Within r2SCAN, the Sr-Mg-Ga compound Sr4MgGa2 (R-3m, no. 166) is found to have a ΔE_hull of 79 meV per atom, an energy of cohesion of 2.32 eV/atom, an electronic DOS g(EF) of 0.68 per eV per atom, a bare linear specific-heat coefficient γb of 11.27 mJ/(mol K²) and a ρ_calc of 3.51 g/cm3.